compound	space group	theory	DOS at the Fermi level [per eV per atom]
Sc4Rh2Cu3	C2/m	DFT-r2SCAN	0.54